First-principles data

- Mo2NiP in C2/m: DFT-r2SCAN work of adhesion W_ad on Zn(0001) (r2SCAN) 2.00 J/m^2